Simulation summary

| Formula | Space group | Case | Theory | Result |
|---|---|---|---|---|
| C14H12N2O3 | P-1, No. 2 | - | r²SCAN+rVV10 | hole effective mass at 11° from the a axis 9.7 m_0; effective mass of holes at 7° to the b-axis 20 m_0 |
| Pb3S2Br2 | - | (001) slab, thickness ≈ 8 Å, indices referred to the ordered cell, I substituted for the outermost Br | optB86b-vdW | electron affinity 3.78 eV |